Simulation summary

formula & symmetry & theory & rms atomic displacement of nickel per Cartesian direction at 298 K [angstrom] & rms atomic displacement of manganese per Cartesian direction at 298 K [angstrom] & rms atomic displacement of titanium per Cartesian direction at 298 K [angstrom] & rms atomic displacement of phosphorus per Cartesian direction at 298 K [angstrom] & rms atomic displacement of oxygen per Cartesian direction at 298 K [angstrom] \\
\hline
NiMn$_{2}$Ti$_{3}$(PO$_{4}$)$_{6}$ & R3, no. 146 & r2SCAN+U & 0.073 & 0.099 & 0.066 & 0.066 & 0.097 \\